r2SCAN, harmonic predicts that Mg2Ge3O8 in C2/m has an ω_upper/ω_lower of the lowest phonon gap (r2SCAN, 1 if none) of 1, a r2SCAN zero-point vibrational energy of 79.5 meV atom⁻¹ and a vibrational entropy S_vib at 298 K (r2SCAN) of 185 J/(mol K).

PBEsol+DMFT gives the Ta-Mn-Ir-Ni compound TaMnIrNi in Pmmm, #47 (same cell size and shape as VMnIrNi) a γ of 22.176 mJ/(mol K²).

r²SCAN predicts that NaLiSiF6 in P312 has a vibrational entropy at 50 K of 12.6 J/(mol K), a vibrational entropy at 100 K of 44.1 J/(mol K), a vibrational entropy at 200 K of 114.3 J/(mol K), a vibrational entropy at 298 K of 174.6 J/(mol K), a vibrational entropy at 600 K of 308.7 J/(mol K) and a vibrational entropy at 1000 K of 417.6 J/(mol K).

r²SCAN gives the Ba-Mg-Ga compound BaMg2Ga4 in Immm, #71 a hull distance of 88 meV atom⁻¹, a cohesive energy (E_coh) of 2.70 eV per atom, a density of states at the Fermi energy of 0.43 per eV per atom, a band-structure Sommerfeld coefficient γ_band of 7.07 mJ/(mol K²) and a mass per unit volume of 4.61 g/cm³.